Computed values

r²SCAN+D3(BJ) predicts that monoclinic InSbTe3 (Cm, no. 8) has a unit cell volume (10 atoms) of 324.3 Å³. DFT (r2SCAN) predicts that monoclinic InAl7As7Sb (Cm, no. 8) has a unit cell volume (32 atoms) of 775.7 Å³ and a volume per atom of 24.24 Å³. r²SCAN+rVV10 gives triclinic K2SiTe3 (P-1, no. 2) a unit cell volume (12 atoms) of 442.8 Å³. PBE+D3 gives orthorhombic BaSrF2Cl2 (Imma, no. 74) a unit cell volume of 527.0 Å³ and a number of formula units Z of 4. DFT (r2SCAN) predicts that CeNb6Ru3 (C2/m) has a unit cell volume of 698.8 Å³ and a number of atoms in the cell of 40. EAM (force field) predicts that hexagonal CuAl (P-6m2, no. 187) has a unit cell volume (2 atoms) of 25.70 Å³. r²SCAN+rVV10 predicts that orthorhombic Na2SiAs2 (Ibam, no. 72) has a unit cell volume (20 atoms) of 469.8 Å³. DFT (r2SCAN) gives tetragonal Zr3In2Ga (P4/mmm, no. 123) a unit cell volume of 125.1 Å³, a number of atoms in the cell of 6 and a volume per atom of 20.85 Å³. r²SCAN+rVV10 gives ScHfAsTe2 (R3m) a unit cell volume (hexagonal axes, 15 atoms) of 391.5 Å³. DFT (r2SCAN) gives orthorhombic KZnMoF6 (Pmma, no. 51) a unit cell volume of 270.2 Å³ and a number of formula units Z of 2. MACE-MPA-0 (machine-learned potential) gives tetragonal AgCu3Al3 (I4mm, no. 107) a unit cell volume of 198.6 Å³ and a number of atoms in the cell of 14. r²SCAN+D4 predicts that monoclinic BiHgO2Cl (C2/m, no. 12) has a unit cell volume (Z = 4) of 430.4 Å³. r²SCAN+rVV10 predicts that orthorhombic Mo3WSe8 (Imm2, no. 44) has a unit cell volume of 497.7 Å³ and a number of atoms in the cell of 24. optB88-vdW predicts that RuPdGaAl (F-43m) has a unit cell volume of 224.9 Å³ and a number of formula units Z of 4. DFT (r2SCAN) predicts that Heusler TiCu2Al has a unit cell volume of 214.2 Å³ and a number of atoms in the cell of 16. OFR2 gives orthorhombic AuGaSSe (I212121, no. 24) a unit cell volume (16 atoms) of 357.2 Å³.